{"formula": "LuNaTe2", "sg": "P-3m1, trigonal", "xc": "r2SCAN+rVV10 shifted to the HSE06 gap", "ordinary refractive index at 589 nm": 2.99, "RI at 589 nm (along c)": 2.70}
{"formula": "TiZrPb2O6", "sg": "Cm, monoclinic", "xc": "r2SCAN", "P_s [μC cm⁻²]": 85.4, "upper-bound estimate of the polarization reversal barrier E_b [meV per atom]": 45.9, "upper bound to the double-well depth of the polar distortion [meV per atom]": 45.9, "upper bound on the ideal switching field [MV/cm]": 10.7, "total-energy difference E(nonpolar reference) − E(polar) [meV per atom]": 45.9, "experiment": "PbZr0.5Ti0.5O3 (alloy): spontaneous polarisation = 35.7 μC/cm² (MOD film on platinum, annealed at 700 C)"}
{"formula": "Fe3ZnS4", "sg": "P-43m, cubic", "xc": "MACE-MPA-0 (machine-learned potential)", "remark": "not the ground state", "bulk modulus B [GPa]": 38}
{"formula": "Ga3Mg3Sc2", "sg": "Pm, monoclinic", "xc": "r2SCAN", "average Bader volume of Sc [Å^3]": 13.3, "average Bader volume of Mg [Å^3]": 8.3, "average Bader volume of Ga [Å^3]": 33.4}
{"formula": "alpha-B2O3", "case": "p-type carriers", "xc": "r2SCAN+SOC", "remark": "The holes are so heavy that they may hop rather than move in bands, which the calculation assumes", "Seebeck coefficient (1e+18 cm⁻³ doping, 300 K) [μV/K]": 825, "Seebeck coefficient (1e+19 cm⁻³ doping, 300 K) [μV/K]": 626, "Seebeck coefficient (1e+20 cm⁻³ doping, 300 K) [μV/K]": 428, "Seebeck coefficient (1e+21 cm⁻³ doping, 300 K) [μV/K]": 233}
{"formula": "BaPuTiO6", "sg": "P-31c", "xc": "r2SCAN", "distance between the nearest titanium and oxygen atoms [angstrom]": 1.97, "distance between the nearest plutonium and oxygen atoms [angstrom]": 2.06, "distance between the nearest barium and oxygen atoms [angstrom]": 2.71}
{"formula": "WCu2Se4", "sg": "I-42m, tetragonal", "xc": "r2SCAN+rVV10", "density [g/cm^3]": 6.33, "decomposition energy ΔE_d (compound minus competing phases) [meV per atom]": 6, "energy of cohesion [eV per atom]": 4.29}
{"formula": "Mg4Ca3Ge4", "sg": "Immm, orthorhombic", "xc": "r2SCAN", "colour parameter L*": 78, "a* coordinate in CIELAB color space": 0.00, "b* value": -7, "chroma (C*_ab)": 7}
{"formula": "PdZn on AlGaAs2(001)", "xc": "r2SCAN with HSE06 band edges", "remark": "this method failed its lab check", "Schottky barrier Φ_n [eV]": 0.95, "Schottky barrier Φ_p [eV]": 0.79}
{"formula": "hexagonal Ti(0001)/hexagonal MoN(11-20) stack", "xc": "r2SCAN+rVV10", "interface separation energy [J/m2]": 5.85, "smallest cross-interface atomic separation [angstrom]": 2.08, "contact potential difference Φ(film) − Φ(substrate) [eV]": 0.713}
{"formula": "Al3GaP4 (100)", "sg": "P-43m, cubic", "case": "terminated by Al (out of GaAl), with 2 P beneath, from the bulk band edges", "xc": "HSE06", "valence band maximum below the vacuum level [eV]": 5.82}
{"formula": "WMo3", "sg": "Fm-3m", "case": "(110) surface, 8.9 Å film", "xc": "EAM (force field)", "surface energy σ [J/m2]": 2.29}
{"formula": "SnInAgZr", "sg": "Pmmm, orthorhombic", "xc": "PBEsol", "lowest optical phonon frequency at Γ (imaginary shown as negative) [cm^-1]": 90.82, "total EPC strength λ": 0.328, "electronic MFP λ_e (T = 300 K) [nm]": 10.88}
{"formula": "r-BS", "sg": "R-3m, rhombohedral", "xc": "diffusion Monte Carlo on cohesion (with LDA's fixed nodes)", "DMC atomization energy per atom [eV per atom]": 5.00}
{"formula": "Na2SO3", "sg": "P-3, trigonal", "xc": "r2SCAN+SOC", "spin-orbit-induced spin splitting in the valence band [meV]": 0.00, "spin-splitting parameter α of the valence band [eV Å]": 0.00, "spin splitting of the conduction band [meV]": 0.00, "spin-splitting parameter α of the conduction band [eV Å]": 0.00}
{"formula": "Co3ZrSc2", "sg": "P-3m1, trigonal", "xc": "r2SCAN", "distance between the nearest zirconium and cobalt atoms [angstrom]": 2.69, "distance between the nearest scandium and cobalt atoms [angstrom]": 2.71}
{"formula": "ZrCaAs2", "sg": "R-3m, rhombohedral", "xc": "r2SCAN", "distance between the nearest zirconium and arsenic atoms [angstrom]": 2.76, "distance between the nearest calcium and arsenic atoms [angstrom]": 2.95}
{"formula": "Al3PdRu2", "sg": "P4/mmm, tetragonal", "xc": "r2SCAN", "reflectivity at 450 nm [%]": 41, "reflectivity at 550 nm [%]": 40, "reflectivity at 633 nm [%]": 36, "reflectivity at 650 nm [%]": 37}
{"formula": "MgAgCsTe2", "sg": "I-4m2, tetragonal", "xc": "r2SCAN", "lowest optical phonon frequency at Γ (imaginary shown as negative) [cm^-1]": 42.57, "average high-frequency dielectric constant": 5.383, "long-wavelength refractive index n_∞ averaged over polarisation directions": 2.320, "birefringence Δn (n_e − n_o)": -0.163}
{"formula": "Ba6Sr8Ni", "sg": "R-3", "xc": "r2SCAN", "volume per atom [A^3/atom]": 57.2}
{"formula": "a-O-Ti (33.3 at.% Ti, balance O)", "case": "Pt_i", "xc": "HSE06", "remark": "this method missed its lab check; a learned potential made the glass; only 3 of 6 sites gave a value", "SD of vertical charge transition level from E_VBM across defect sites (q: +1 → 0) [eV]": 0.30}
{"formula": "InCuMg6", "sg": "I4/mmm, tetragonal", "xc": "r2SCAN", "density of states at the Fermi level [per eV per atom]": 0.36}
{"formula": "Re3As7", "sg": "Im-3m", "xc": "r2SCAN", "superconducting gap parameter Δ [meV]": 3.0, "relative width of the superconducting gap distribution [%]": 21, "London penetration length [nm]": 180, "coherence length [nm]": 4.9, "γ (with electron-phonon mass enhancement) [mJ/(K² mol of formula units)]": 40, "electronic density of states N(E_F) for both spin directions [per eV per atom]": 0.73}
{"formula": "WTaAgO6", "sg": "Ima2, orthorhombic", "xc": "r2SCAN+rVV10", "volume per atom [A^3/atom]": 15.3}
{"formula": "VCuK2S4 (100)", "sg": "Fddd, orthorhombic", "case": "6.7 Å thin film", "xc": "HSEsol", "highest spin magnetic moment among all atomic sites [μ_B]": 2.046}
{"formula": "ZnCd2MgO4", "sg": "Imma, orthorhombic", "case": "Li_Zn", "xc": "r2SCAN with HSE06 band edges", "remark": "further charges may be stable", "number of unpaired spins in charge state 0": 1, "number of unpaired spins in charge state -1": 0.00}
{"formula": "Co3Ge", "sg": "Pm-3m, cubic", "xc": "r2SCAN", "electric field gradient V_zz at Co [×10²¹ V/m²]": 2.11, "Co quadrupolar asymmetry parameter η_Q": 0.00, "modulus of the cobalt nuclear quadrupole coupling e²Qq/h [MHz]": 21.4, "highest pure quadrupole resonance frequency of cobalt [MHz]": 4.59, "electric field gradient V_zz at Ge [×10²¹ V/m²]": 0.00}
{"formula": "USeI", "sg": "Pmmn", "xc": "r2SCAN+rVV10", "hole effective mass along the b axis [m0]": 45}
{"formula": "SrLaAg2P2", "sg": "P-3m1", "xc": "PET-OMAD-S (machine-learned potential)", "bulk modulus B [GPa]": 68}
{"formula": "NpEu3O7", "sg": "P-1, triclinic", "xc": "r2SCAN", "magnetization M [Bohr magnetons per atom]": 1.73}
{"formula": "LaCo2Sb2", "sg": "I4/mmm", "case": "121Sb Mössbauer spectrum", "xc": "r2SCAN", "Sb quadrupole coupling constant [mm/s]": -9.05, "electric field gradient V_zz at Sb [×10²¹ V/m²]": 20.6, "Sb quadrupolar asymmetry parameter η_Q": 0.00}
{"formula": "EuNa2Ge6O14", "sg": "C2, monoclinic", "xc": "r2SCAN", "volume per atom [A^3/atom]": 12.5}